Computed values

* Al7Pd4La3 (C2/m): r2SCAN meta-GGA unscreened free-electron (Drude) plasma energy 2.88 eV, minimum unscreened plasma energy over polarizations 2.05 eV, lowest plasmon frequency 13.66 eV, localized surface plasmon resonance quality factor −ε_1/ε_2 at 633 nm 0.40, fraction of incident sunlight absorbed by an opaque specimen 37 %, T_lum (film thickness 10 nm) 26 %
* CuSc2Li (F-43m): r2SCAN meta-GGA bulk modulus K 55 GPa